{"formula": "ordered InP0.25As0.25Sb0.5", "sg": "P-42m", "xc": "SG4", "volume of the unit cell [Å³]": 243.4, "number of atoms in the cell": 8}
{"formula": "Li2PdGe", "sg": "F-43m", "xc": "PBEsol", "unit cell volume (Z = 4) [Å³]": 214.6}
{"formula": "hcp Ta", "sg": "P63/mmc", "xc": "PBEsol", "unit cell volume (2 atoms) [Å³]": 36.24, "volume per atom [Å³]": 18.12}
{"formula": "Sc3CuPt", "sg": "P2/m", "xc": "HSE06", "conventional cell volume [Å³]": 203.2, "number of atoms in the cell": 10}
{"formula": "MnPtCuAl", "sg": "F-43m", "xc": "SevenNet-0 (machine-learned potential)", "volume of the unit cell [Å³]": 223.5, "number of formula units Z": 4}
{"formula": "FeCoPt", "sg": "Pnma", "xc": "r²SCAN", "volume of the unit cell [Å³]": 155.0, "number of formula units Z": 4}
{"formula": "In2TeBr", "sg": "R-3m", "xc": "r²SCAN+rVV10", "unit-cell volume (hexagonal axes, 12 atoms) [Å³]": 379.2}
{"formula": "BaCoRuGe2", "sg": "I-4m2", "xc": "r²SCAN", "unit cell volume [Å³]": 204.6, "number of formula units Z": 2}
{"formula": "In2TeS", "sg": "R3m", "xc": "PET-MAD-S 1.6+D3(BJ) (machine-learned potential)", "unit cell volume (hexagonal axes) [Å³]": 367.8, "number of formula units Z": 3, "volume per atom [Å³]": 30.65}
{"formula": "Pd3Pb", "sg": "Pm-3m", "xc": "MACE-MPA-0 (machine-learned potential)", "cell volume [Å³]": 69.92, "number of formula units Z": 1}
{"formula": "YMnGe", "sg": "Pnma", "xc": "r²SCAN+rVV10", "unit-cell volume [Å³]": 237.5, "number of formula units Z": 4, "volume per atom [Å³]": 19.79}
{"formula": "A15 Nb3Si", "xc": "r²SCAN", "volume of the unit cell [Å³]": 132.5, "number of atoms in the cell": 8}
{"formula": "CoAsO4", "sg": "P3121", "xc": "r²SCAN+U", "unit cell volume [Å³]": 258.7, "number of formula units Z": 3}
{"formula": "ZrTi2VSi4", "sg": "Pmmm", "xc": "r²SCAN+D3(BJ)-ATM", "conventional cell volume (8 atoms) [Å³]": 117.5}
{"formula": "CmNi2", "sg": "Fd-3m", "xc": "PBEsol", "remark": "not the ground state", "cell volume [Å³]": 352.5, "number of atoms in the cell": 24, "volume per atom [Å³]": 14.69}
{"formula": "Mg2Sc2Cu3", "sg": "R-3m", "xc": "PET-MAD-S 1.6 (machine-learned potential)", "conventional cell volume (hexagonal axes) [Å³]": 376.8, "number of atoms in the cell": 21}